Computed values

Compound, Symmetry, Functional, Result
scheelite lanthanum niobate, -, r²SCAN, volume of the unit cell 339.8 Å³; number of formula units Z 4; volume per atom 14.16 Å³
ZrGeTe, P4/nmm, r2SCAN+rVV10, unit cell volume (Z = 2) 137.0 Å³
NbNiSn, F-43m, r²SCAN, cell volume 213.1 Å³; number of atoms in the cell 12
Ga4Ge, R-3m, MACE-MPA-0 (machine-learned potential), "unit cell volume (hexagonal axes, Z = 9) 1107 Å³; volume per atom 24.60 Å³"
K3Ce2PrS6, C2/m, r2SCAN+rVV10, unit-cell volume 670.6 Å³; number of atoms in the cell 24
kesterite Cu2BeSnSe4, -, r²SCAN, volume of the conventional unit cell (16 atoms) 344.6 Å³; volume per atom 21.54 Å³
KV2IO8, C2/m, r²SCAN, volume of the unit cell 397.9 Å³; number of atoms in the cell 24
NbRu3, I4/mmm, r²SCAN, unit-cell volume (8 atoms) 116.4 Å³